Simulation summary

Crystal	Space group	Theory	Remark	Total magnetic moment per formula unit [μB]
trirutile-type Ta2NiO6	-	r2SCAN	in its own antiferromagnetic order	0.00
TaCo3	P63/mmc	r2SCAN	-	0.00